First-principles data

formula & symmetry & method & mean Bader effective charge QB of Ca [e] & mean Bader effective charge QB of As [e] \\
\hline
As3 Ca2 & P2/c, monoclinic & r2SCAN & 1.43 & -0.95 \\